DFT results

tetragonal BaSrMn2O5 (space group P4/mmm, tetragonal) by r²SCAN+U -> energy above hull 29 meV/atom, density 5.82 g/cm³
hexagonal PbTe (space group P6_3/mmc, hexagonal) by GAM -> lowest optical phonon at the zone centre (negative if imaginary) -56.62 cm⁻¹
Bi(0001) on top of rutile-structured TiO2(100) by r²SCAN+rVV10 -> spacing 2.84 Å
a-S0.77Ge0.16Ga0.07 by a learned potential -> density 2.401 g/cm³, number density 35.106 atoms/nm³, mean coordination 2.477
orthorhombic ScRhGe (space group Pnma, orthorhombic), (100) surface, Sc termination above Rh by r2SCAN -> work function 2.88 eV
tetragonal Sr2Cu4InSn3 (space group P-4m2, tetragonal) by r2SCAN -> theoretical band gap 0.00 eV
I-Cu2WS4 (space group I-42m) by r²SCAN+rVV10 -> field gradient Vzz (S) 3.75 ×10²¹ V/m², field gradient's asymmetry (S) 0.69, quadrupole coupling size (S) 6.30 MHz, highest NQR line (S) 3.39 MHz
ZnCN2 (space group I-42d) by DD-r²SCANH with spin-orbit coupling -> excess of the least direct gap over the band gap by DD-r2SCANH 0.43 eV
CsNaThF6 (space group P-3) by r2SCAN -> hole mass (in the ab plane) 16 m_e, hole mass (along c) 47 m_e
cubic Ag3TaTe4 (space group P-43m, cubic), temperature: 300 by Boltzmann equation in PET-MAD, on a structure that the potential relaxed and DFT didn't -> share of the lattice thermal conductivity that is tunnelling between modes at 300 K by the Boltzmann equation in a learned potential 10.68 %, share of the heat-carrying phonons' scattering that is by four-phonon collisions at 300 K by the Boltzmann equation in a learned potential 48.9 %, free path beyond which half of the heat is carried at 300 K by the Boltzmann equation in a learned potential 24.1 nm, lattice thermal conductivity along a at 300 K by the Boltzmann equation in a learned potential 0.67 W/(m K), lattice thermal conductivity along b at 300 K by the Boltzmann equation in a learned potential 0.67 W/(m K), lattice thermal conductivity along c at 300 K by the Boltzmann equation in a learned potential 0.67 W/(m K)
delta-WO3 by r2SCAN -> lattice thermal conductivity along a at 300 K by the Boltzmann equation in r2SCAN 8.69 W/(m K), lattice thermal conductivity along b at 300 K by the Boltzmann equation in r2SCAN 6.66 W/(m K), lattice thermal conductivity along c at 300 K by the Boltzmann equation in r2SCAN 5.45 W/(m K), free path beyond which half of the heat is carried at 300 K by the Boltzmann equation in r2SCAN 14.4 nm, mean lattice thermal conductivity with one isotope of each element at 300 K by the Boltzmann equation in r2SCAN 6.94 W/(m K), share of the heat-carrying phonons' scattering that is by four-phonon collisions at 300 K by the Boltzmann equation in r2SCAN 6.7 %
tetragonal CuIn2BiSe2 (space group I-4m2, tetragonal) by PET-MAD-S 1.6 (machine-learned potential) -> shear modulus (Hill average) 18.74 GPa, Young's modulus (Hill average) 49.86 GPa, elastic constant C11 80.46 GPa, elastic constant C12 29.79 GPa, elastic constant C13 40.60 GPa, elastic constant C33 59.87 GPa